{"compound": "TlCaUCl6 (thallium calcium uranium chloride)", "space_group": "P-31c, No. 163", "method": "r²SCAN+U", "electron density of states mass [m_e]": 3.7, "effective density of conduction states at 300 K [per cm³]": 1.8e+20, "distance to the next conduction band of its spin [eV]": 0.00, "distance to the conduction bottom of the other spin [eV]": 0.33, "hole density of states mass [m_e]": 35, "effective density of valence states at 300 K [per cm³]": 5.2e+21}
{"compound": "KTlUBr6 (potassium thallium uranium bromide)", "space_group": "P-31c, No. 163", "method": "r²SCAN+U", "electron density of states mass [m_e]": 15, "effective density of conduction states at 300 K [per cm³]": 1.5e+21, "distance to the next conduction band of its spin [eV]": 0.00, "distance to the conduction bottom of the other spin [eV]": 0.98, "hole mass [m_e]": 6.9, "hole density of states mass [m_e]": 4.3}
{"compound": "DySr2SbO6", "space_group": "P21/c, No. 14", "method": "r2SCAN meta-GGA", "electron density of states mass [m_e]": 0.42, "effective density of conduction states at 300 K [per cm³]": 6.9e+18, "distance to the next conduction band [eV]": 0.18}
{"compound": "NaBeAs", "space_group": "P63/mmc", "method": "r2SCAN meta-GGA", "electron density of states mass [m_e]": 2.3, "effective density of conduction states at 300 K [per cm³]": 8.6e+19, "distance to the next conduction band [eV]": 0.42, "hole mass [m_e]": 0.51, "hole density of states mass [m_e]": 1.4, "effective density of valence states at 300 K [per cm³]": 4.3e+19}